Calculated properties

At the PBE+U level, AlOs2GdC [Cmcm] shows a conventional cell volume of 324.4 Å³, a number of formula units Z of 4 and a volume per atom of 16.22 Å³.
According to r2SCAN+SOC, ZrHf3CN3 [Pmmm] has a volume of the conventional unit cell (8 atoms) of 95.36 Å³ and a volume per atom of 11.92 Å³.